First-principles data

r²SCAN run on AlCaFO4Sr2 in Fmmm, no. 69 finished: strongest infrared line = 237 cm-1, strongest infrared line's intensity = 693 km/mol, total infrared intensity = 5031 km/mol, highest polar longitudinal frequency = 839 cm-1
r²SCAN run on Al2CaO6Si in C2, no. 5 finished: strongest infrared line = 951 cm-1, strongest infrared line's intensity = 791 km/mol, total infrared intensity = 7393 km/mol, highest polar longitudinal frequency = 1074 cm-1
r²SCAN run on B6Mg4O13 in I-43m, no. 217 finished: strongest infrared line = 897 cm-1, strongest infrared line's intensity = 12732 km/mol, total infrared intensity = 19779 km/mol, highest polar longitudinal frequency = 1194 cm-1
r²SCAN run on BaCa(BO3)F (BCBF) in Cm, no. 8 finished: strongest infrared line = 1222 cm-1, strongest infrared line's intensity = 1066 km/mol, total infrared intensity = 4320 km/mol, highest polar longitudinal frequency = 1324 cm-1
r²SCAN run on AsCuGa2Se2 in Cmc21, no. 36 finished: strongest infrared line = 197 cm-1, strongest infrared line's intensity = 386 km/mol, total infrared intensity = 1127 km/mol, highest polar longitudinal frequency = 291 cm-1
r²SCAN run on Bi4MgO8 in P1, no. 1 finished: strongest infrared line = 319 cm-1, strongest infrared line's intensity = 1269 km/mol, total infrared intensity = 12758 km/mol, highest polar longitudinal frequency = 646 cm-1
r²SCAN run on GaAl4P5 in Imm2 finished: strongest infrared line = 439 cm-1, strongest infrared line's intensity = 1406 km/mol, total infrared intensity = 4738 km/mol, highest polar longitudinal frequency = 492 cm-1
r²SCAN run on BaSnN2 in I-42d finished: strongest infrared line = 438 cm-1, strongest infrared line's intensity = 1933 km/mol, total infrared intensity = 4225 km/mol, highest polar longitudinal frequency = 687 cm-1
r²SCAN+rVV10 and r²SCAN run on β-Al2Te3 in P21/c finished: strongest infrared line = 280 cm-1, strongest infrared line's intensity = 262 km/mol, total infrared intensity = 1133 km/mol, highest polar longitudinal frequency = 391 cm-1
r²SCAN+rVV10 and r²SCAN run on Pd3As2S8 in P-3m1 finished: strongest infrared line = 515 cm-1, strongest infrared line's intensity = 1018 km/mol, total infrared intensity = 1643 km/mol, highest polar longitudinal frequency = 536 cm-1
r²SCAN+rVV10 and r²SCAN run on Cd4Se5Zn in R3m, no. 160 finished: strongest infrared line = 173 cm-1, strongest infrared line's intensity = 525 km/mol, total infrared intensity = 1630 km/mol, highest polar longitudinal frequency = 232 cm-1
r²SCAN run on LaYF6 in P42/m finished: strongest infrared line = 400 cm-1, strongest infrared line's intensity = 1058 km/mol, total infrared intensity = 2753 km/mol, highest polar longitudinal frequency = 540 cm-1
r²SCAN run on BiO2 (bismuth dioxide) in C2/c, no. 15 finished: strongest infrared line = 325 cm-1, strongest infrared line's intensity = 666 km/mol, total infrared intensity = 2929 km/mol, highest polar longitudinal frequency = 647 cm-1
r²SCAN run on CdO4Zn3 in Pmn21, no. 31 finished: strongest infrared line = 378 cm-1, strongest infrared line's intensity = 1327 km/mol, total infrared intensity = 4212 km/mol, highest polar longitudinal frequency = 553 cm-1